- AlSiHSe (#164): r2SCAN+rVV10 unit cell volume (Z = 2) 166.9 Å³
- KCaAs (#187): HSEsol unit cell volume 107.4 Å³, number of formula units Z 1, volume per atom 35.81 Å³